Calculated properties

Q: What does r2SCAN+SOC give for holes in MgZnO2 (P3m1)?
A: The highest power factor over relaxation time (300 K) is 19 ×10¹⁰ W/(m K² s), the highest power factor over relaxation time (600 K) is 39 ×10¹⁰ W/(m K² s) and the highest power factor over relaxation time (900 K) is 55 ×10¹⁰ W/(m K² s).

Task: estimate the r2SCAN+SOC result for holes in CaGa2As2 (R-3m) (remark: The undoped crystal's own electrons and holes change the coefficient by 10 μV/K or more up to 10¹⁹ per cm³ at 600 K and up to 10¹⁹ at 900 K, and the second set's often at heavier doping and lower temperature too. Those values hang on the gap, and on giving electrons and holes the same relaxation time. r2SCAN usually makes a gap too narrow. HSE06 gives these bands a gap of 0.38 eV).
Answer: highest power factor over relaxation time (with a coefficient of at least 100 microvolt per K, 900 K) 10 ×10¹⁰ W/(m K² s)

Task: estimate the r2SCAN+SOC result for mobile holes (h⁺) in PdPtS2 (palladium platinum sulfide) (Pmmm) (remark: The undoped crystal's own electrons and holes change the coefficient by 10 μV/K or more up to 10¹⁹ per cm³ at 300 K, up to 10²⁰ at 600 K and up to 10²⁰ at 900 K, and the second set's often at heavier doping and lower temperature too. Those values hang on the gap, and on giving electrons and holes the same relaxation time. r2SCAN usually makes a gap too narrow. HSE06 gives these bands a gap of 0.96 eV).
Answer: highest power factor over relaxation time (300 K) 27 ×10¹⁰ W/(m K² s), highest power factor over relaxation time (600 K) 66 ×10¹⁰ W/(m K² s) and highest power factor over relaxation time (900 K) 92 ×10¹⁰ W/(m K² s)

Q: What does r2SCAN+SOC give for electrons in Li4NH (I41/a)?
A: The highest power factor over relaxation time (with a coefficient of at least 100 microvolt per K, 300 K) is 2.9 ×10¹⁰ W/(m K² s).

Q: What does r2SCAN+SOC give for mobile holes (h⁺) in RbNa2BO3 (Pmmn)?
A: The highest power factor over relaxation time (300 K) is 9.8 ×10¹⁰ W/(m K² s), the highest power factor over relaxation time (600 K) is 21 ×10¹⁰ W/(m K² s) and the highest power factor over relaxation time (900 K) is 24 ×10¹⁰ W/(m K² s).

Q: What does HSE06+SOC give for electrons in CdP4 (P21/c)?
A: The highest power factor over relaxation time (300 K) is 7.6 ×10¹⁰ W/(m K² s), the highest power factor over relaxation time (600 K) is 21 ×10¹⁰ W/(m K² s) and the highest power factor over relaxation time (900 K) is 39 ×10¹⁰ W/(m K² s).

Task: estimate the HSE06+SOC result for conduction-band electrons in KLa2NbO6 (potassium lanthanum niobium oxide) (C2/m).
Answer: highest power factor over relaxation time (300 K) 7.6 ×10¹⁰ W/(m K² s), highest power factor over relaxation time (600 K) 13 ×10¹⁰ W/(m K² s) and highest power factor over relaxation time (900 K) 16 ×10¹⁰ W/(m K² s)

Q: What does HSE06+SOC give for holes in Mg2GaPN4 (Pmn21)?
A: The highest power factor over relaxation time (300 K) is 16 ×10¹⁰ W/(m K² s), the highest power factor over relaxation time (600 K) is 28 ×10¹⁰ W/(m K² s) and the highest power factor over relaxation time (900 K) is 36 ×10¹⁰ W/(m K² s).

Task: estimate the HSE06+SOC result for mobile holes (h⁺) in defect chalcopyrite HgAl2S4.
Answer: highest power factor over relaxation time (300 K) 37 ×10¹⁰ W/(m K² s), highest power factor over relaxation time (600 K) 44 ×10¹⁰ W/(m K² s) and highest power factor over relaxation time (900 K) 44 ×10¹⁰ W/(m K² s)

Q: What does r2SCAN+SOC give for conduction-band electrons in orthorhombic Sr2ScGaO5?
A: The highest power factor over relaxation time (300 K) is 2.8 ×10¹⁰ W/(m K² s), the highest power factor over relaxation time (600 K) is 7.7 ×10¹⁰ W/(m K² s) and the highest power factor over relaxation time (900 K) is 13 ×10¹⁰ W/(m K² s).

Task: estimate the r2SCAN+SOC result for conduction-band electrons in ordered Sr0.5Ca1.5Ge (Pmc21) (remark: The undoped crystal's own electrons and holes change the coefficient by 10 μV/K or more up to 10¹⁸ per cm³ at 900 K, and the second set's often at heavier doping and lower temperature too. Those values hang on the gap, and on giving electrons and holes the same relaxation time. r2SCAN usually makes a gap too narrow. HSE06 gives these bands a gap of 0.81 eV).
Answer: highest power factor over relaxation time (300 K) 6.5 ×10¹⁰ W/(m K² s), highest power factor over relaxation time (600 K) 22 ×10¹⁰ W/(m K² s) and highest power factor over relaxation time (900 K) 37 ×10¹⁰ W/(m K² s)

Task: estimate the r2SCAN+SOC result for mobile holes (h⁺) in Ba2Cu2TeSF2 (P4mm).
Answer: highest power factor over relaxation time (300 K) 7.0 ×10¹⁰ W/(m K² s), highest power factor over relaxation time (600 K) 20 ×10¹⁰ W/(m K² s) and highest power factor over relaxation time (900 K) 33 ×10¹⁰ W/(m K² s)